DFT (r2SCAN) predicts that Fe3PdSb8 (P2/m) has a volume of the unit cell (12 atoms) of 256.9 Å³.